Computed values

Task: estimate the r2SCAN meta-GGA result for Na4TbY3S8 [R-3m].
Answer: formation energy per atom -2.1 eV/atom

Q: What does r2SCAN meta-GGA give for ordered Zr0.5Ti0.5Zn2 [#47]?
A: The mean atomic volume is 16 Å3/atom.

Task: estimate the r2SCAN meta-GGA result for ordered W0.5Mo0.5Pt2 [#123].
Answer: C11 505 GPa, C12 121 GPa, C13 202 GPa, C33 426 GPa, C44 103 GPa and C66 88.6 GPa

Q: What does r²SCAN+U give for CaVP2O7 [#14]?
A: The me* (9° from [101]) is 0.48 m₀, the me* along b is 0.54 m₀ and the me* (5° from [10−1]) is 0.58 m₀.

Q: What does r²SCAN+rVV10 give for a SiB3(100) [Imma]/YNiSb(100) [F-43m] junction?
A: The ideal work of separation is 2.73 J m⁻², the shortest interatomic distance across the interface is 2.25 Å and the interfacial dipole is 1.52 eV.

Task: estimate the r2SCAN meta-GGA result for Ta4Mo3PtC6 [#187].
Answer: mean atomic volume 12 Å3/atom

Q: What does HSE06 hybrid DFT give for Li5AlF8 [#186]?
A: The calculated minimum direct band gap is 10.30 eV.

Task: estimate the r2SCAN meta-GGA result for RuRhCuSi [#216].
Answer: Bader partial charge averaged over Ru sites -0.41 e, Bader partial charge averaged over Rh sites -0.56 e, Bader partial charge averaged over Cu sites 0.26 e and Bader partial charge averaged over Si sites 0.71 e

Task: estimate the r2SCAN meta-GGA result for CaMg2SbN [#123].
Answer: maximum phonon wavenumber 530 cm^-1, zone-center wavenumber νLO of the highest longitudinal mode 488 cm^-1, arithmetic mean of the phonon frequencies 234 cm^-1, Debye temperature from the mean phonon frequency 449 K, largest frequency gap in the phonon band structure 0 cm^-1 and ZPE 43.5 meV per atom

Task: estimate the r²SCAN+rVV10 result for a La2Si2O7(011) [P21/c] (distorted by relaxation)/Rh(110) [Fm-3m] junction (remark: this method missed its lab check).
Answer: out-of-plane optical permittivity ε∞,⊥ of the film 3.26

Task: estimate the r2SCAN meta-GGA result for TiNi4Pt [F-43m].
Answer: ⟨V_Bader⟩(Ti) 9.3 Å3, ⟨V_Bader⟩(Ni) 10.9 Å3 and ⟨V_Bader⟩(Pt) 18.7 Å3

Task: estimate the r2SCAN meta-GGA result for Y2Cu4Ga3Ge [P-4m2].
Answer: DOS at the Fermi level 0.40 per eV per atom

Q: What does r²SCAN+rVV10 give for the (001) surface of C30H28Co2N6O10 [P-1] (ending in N over 2 H, from the bulk band edges)?
A: The CBM depth below vacuum is 3.8 eV.

Task: estimate the r²SCAN + SOC result for Sc2S3 [Fddd].
Answer: σ/τ (undoped, 900 K) 0.0026 ×10¹⁸ per Ω m s

Task: estimate the r²SCAN+rVV10 result for La4ZrP5 [#79].
Answer: distance between the nearest zirconium and phosphorus atoms 2.74 Å and distance between the nearest lanthanum and phosphorus atoms 2.92 Å

Q: What does HSE06 + SOC give for CB electrons in cadmium diarsenide [#98]?
A: The maximum S²σ/τ at 300 K is 4.8 ×10¹⁰ W/(m K² s), the maximum S²σ/τ at 600 K is 15 ×10¹⁰ W/(m K² s) and the maximum S²σ/τ at 900 K is 29 ×10¹⁰ W/(m K² s).

Task: estimate the r²SCAN+rVV10 shifted to the HSE06 gap result for Rb2AcBiSe4 [P2/m].
Answer: calculated absorption threshold measured from the band-gap energy 0.32 eV, photon energy hν at the 10 per micron onset of direct absorption 2.95 eV, direct-transition absorption coefficient α(589 nm) 0.00 per μm and ideal solar cell efficiency η (thickness L = 0.5 μm, direct absorption) 8.9 %

Q: What does r2SCAN meta-GGA give for LiSr2GeH [#11]?
A: The distance between the nearest lithium and hydrogen atoms is 1.85 Å, the distance between the nearest strontium and hydrogen atoms is 2.49 Å, the distance between the nearest lithium and germanium atoms is 2.69 Å and the distance between the nearest lithium and strontium atoms is 3.03 Å.

Task: estimate the r2SCAN meta-GGA result for orthorhombic zinc silicon nitride.
Answer: root mean square displacement (RMSD) of nitrogen atoms along a single axis at 0 K 4.7 pm, root mean square displacement (RMSD) of nitrogen atoms along a single axis at 300 K 5.9 pm, root mean square displacement (RMSD) of silicon atoms along a single axis at 0 K 3.8 pm, root mean square displacement (RMSD) of silicon atoms along a single axis at 300 K 5.1 pm, root mean square displacement (RMSD) of zinc atoms along a single axis at 0 K 3.9 pm and root mean square displacement (RMSD) of zinc atoms along a single axis at 300 K 6.6 pm

Q: What does DFT-LDA give for SrZn3 [R-3m] (remark: doubtful: it includes the strain energy of another functional's geometry)?
A: The formation energy per atom is -0.2 eV/atom.

Task: estimate the r2SCAN meta-GGA result for BaAl4Sb2O12 [#87].
Answer: rigidity modulus 69.0 GPa, Young's modulus (Y) 182 GPa, Poisson's ratio (μ) 0.32, ρ 5.27 g cm⁻³, bulk modulus under hydrostatic loading 162 GPa and universal anisotropy index (5G_V/GR + KV/KR − 6) 4.1

Q: What does r2SCAN meta-GGA give for Y3Pd7P4 [#12]?
A: The reflectance at 450 nm is 44 %, the reflectance at 550 nm is 42 %, the reflectance at 633 nm is 44 % and the reflectance at 650 nm is 44 %.

Task: estimate the r²SCAN with HSE06 band edges result for Cu on the Sn site (CuSn) in copper barium tin sulfide [#152] (in the growth that favours it most).
Answer: charge-state -2 formation energy (EF at the VB maximum) 2.68 eV and charge-state -3 formation energy (EF at the VB maximum) 4.58 eV

Task: estimate the HSE06 hybrid DFT result for the Sn self-interstitial (Sn_i) in Sn2TeSe6 [#12].
Answer: (2+/+) CTL above the VBM 0.57 eV, (2+/+) CTL below the CBM 0.03 eV, (+/0) CTL above the VBM 0.59 eV and (+/0) CTL below the CBM 0.00 eV